Computed values

La3Ta2As2N4 (I4/mmm) by r2SCAN -> visible light transmission (VLT) through a 10 nm film 33 %, width of the hyperbolic frequency range 0.36 eV, ⟨ε_2^inter⟩ (800–2500 nm) 2.6
orthorhombic RhAs2 (Pnnm) by r2SCAN -> visible light transmission (VLT) through a 10 nm film 27 %, width of the hyperbolic frequency range 0.22 eV, ⟨ε_2^inter⟩ (800–2500 nm) 6.4
orthorhombic Ba2AuS3 (Immm) by r²SCAN+rVV10 -> visible light transmission (VLT) through a 10 nm film 83 %, width of the hyperbolic frequency range 1.42 eV, ⟨ε_2^inter⟩ (800–2500 nm) 0.01
rhombohedral LaTaN2 (R-3m) by r2SCAN -> visible light transmission (VLT) through a 10 nm film 50 %, width of the hyperbolic frequency range 0.00 eV, ⟨ε_2^inter⟩ (800–2500 nm) 25
Hf4NbN5 (I4/m) by r2SCAN -> visible light transmission (VLT) through a 10 nm film 35 %, width of the hyperbolic frequency range 0.00 eV, ⟨ε_2^inter⟩ (800–2500 nm) 41
orthorhombic SrZnAl (Cmce) by r2SCAN -> visible light transmission (VLT) through a 10 nm film 61 %, width of the hyperbolic frequency range 0.00 eV, ⟨ε_2^inter⟩ (800–2500 nm) 36
rhombohedral KHf4CN4 (R-3m) by r2SCAN -> visible light transmission (VLT) through a 10 nm film 63 %, width of the hyperbolic frequency range 0.87 eV, ⟨ε_2^inter⟩ (800–2500 nm) 2.0
monoclinic Y6As2TeSe3 (C2/m) by r²SCAN+rVV10 -> visible light transmission (VLT) through a 10 nm film 79 %, width of the hyperbolic frequency range 0.00 eV, ⟨ε_2^inter⟩ (800–2500 nm) 17
orthorhombic Ca3YSe4 (Cmmm) by r²SCAN+rVV10 -> visible light transmission (VLT) through a 10 nm film 93 %, width of the hyperbolic frequency range 0.00 eV, ⟨ε_2^inter⟩ (800–2500 nm) 0.67
orthorhombic SrBi2F11 (Ibam) by r2SCAN -> visible light transmission (VLT) through a 10 nm film 99 %, width of the hyperbolic frequency range 0.40 eV, ⟨ε_2^inter⟩ (800–2500 nm) 1.0
Y6PS5 (C2/m) by r2SCAN -> visible light transmission (VLT) through a 10 nm film 84 %, width of the hyperbolic frequency range 0.00 eV, ⟨ε_2^inter⟩ (800–2500 nm) 10
La4Y3S8 (C2/m) by r²SCAN+rVV10 -> visible light transmission (VLT) through a 10 nm film 84 %, width of the hyperbolic frequency range 0.00 eV, ⟨ε_2^inter⟩ (800–2500 nm) 6.1
tetragonal Y2IrZnC (P4/mmm) by r2SCAN -> visible light transmission (VLT) through a 10 nm film 30 %, width of the hyperbolic frequency range 0.00 eV, ⟨ε_2^inter⟩ (800–2500 nm) 21
Y5SeS4 (C2/m) by r2SCAN -> visible light transmission (VLT) through a 10 nm film 75 %, width of the hyperbolic frequency range 0.00 eV, ⟨ε_2^inter⟩ (800–2500 nm) 14
Hf5O2N5 (C2/m) by r2SCAN -> visible light transmission (VLT) through a 10 nm film 74 %, width of the hyperbolic frequency range 0.95 eV, ⟨ε_2^inter⟩ (800–2500 nm) 2.1